First-principles data

formula  space group  functional  result
AgZrGe2O7  #5  r2SCAN  Ge 4p electron count per atom (filled states) 0.9; centre of gravity of the occupied Ge 4p states with respect to the top of the valence band -4.29 eV; O 2p electron count per atom (filled states) 5.0; centre of gravity of the occupied O 2p states with respect to the top of the valence band -2.60 eV
Sr3Mg2In9  #71  r2SCAN  mean atoms-in-molecules (AIM) basin volume for Sr 21.3 Å³; mean atoms-in-molecules (AIM) basin volume for Mg 9.4 Å³; mean atoms-in-molecules (AIM) basin volume for In 33.7 Å³
Ba2MnGaTe5  #36  r²SCAN+rVV10  calculated band-gap energy 0.00 eV
Pb5V3O12Cl  #176  r2SCAN  B_0 49 GPa